Calculated properties

[r2SCAN meta-GGA] Ru4Co4Si3Ge (Pm): conventional cell volume = 145.4 Å³, number of formula units Z = 1
[r2SCAN meta-GGA] MgNi4Ga3 (Im-3m, No. 229): volume of the conventional unit cell (Z = 2) = 195.0 Å³, volume per atom = 12.19 Å³
[DFT (PBEsol)] Ru2Co3Pd2 (C2/m): conventional cell volume = 175.2 Å³, number of atoms in the cell = 14
[r2SCAN+U] Na2Fe2MoO5 (P-1): unit-cell volume (20 atoms) = 220.8 Å³
[PET-OMat-S (machine-learned potential)] SnSi4C5 (I-4m2): cell volume (20 atoms) = 230.3 Å³
[PBE+U] Li2ZnCoF7 (Imma): cell volume (44 atoms) = 522.7 Å³
[r2SCANh] CdCr2Te4 (Fd-3m, No. 227): volume of the unit cell (Z = 8) = 1592 Å³, volume per atom = 28.42 Å³
[PBE+SOC] rock-salt AgF (Fm-3m, No. 225): conventional cell volume = 126.6 Å³, number of formula units Z = 4, volume per atom = 15.83 Å³
[PET-OMAD-S (machine-learned potential)] Zr2In2C (R-3m, No. 166): volume of the unit cell (hexagonal axes) = 293.5 Å³, number of formula units Z = 3, volume per atom = 19.57 Å³
[DFT (PBEsol)] TaNb3Mo (P-1): cell volume V (Z = 2) = 170.6 Å³
[r2SCAN+rVV10] SrNiPdBi2 (P4/nmm, No. 129): unit cell volume (Z = 2) = 235.2 Å³, volume per atom = 23.52 Å³
[DFT (PBE)] In2GaP3 (Imm2): cell volume V (Z = 2) = 293.5 Å³